First-principles data

With r2SCAN+rVV10, we obtain for Cs8 S1 Sb2 (Immm, no. 71) a unit cell volume of 1026 Å³, a number of formula units Z of 2 and a volume per atom of 46.64 Å³.